{"compound": "La1 Sb1 Si1 Zn1", "space_group": "Cmcm, orthorhombic", "method": "r2SCAN+rVV10", "cell volume [Å³]": 427.5, "number of formula units Z": 4}
{"compound": "Cd8 Mg1 Se10 Zn1", "space_group": "Pm, monoclinic", "method": "TPSS", "cell volume V (20 atoms) [Å³]": 574.4}
{"compound": "Al2 As3 Ga1", "space_group": "P3m1, trigonal", "method": "PET-MAD-S 1.6 (machine-learned potential)", "conventional cell volume (Z = 1) [Å³]": 137.3, "volume per atom [Å³]": 22.88}
{"compound": "As1 Cu1 Se1 Si1", "space_group": "R3m, rhombohedral", "method": "r2SCAN meta-GGA", "volume of the unit cell (hexagonal axes) [Å³]": 247.9, "number of formula units Z": 3, "volume per atom [Å³]": 20.66}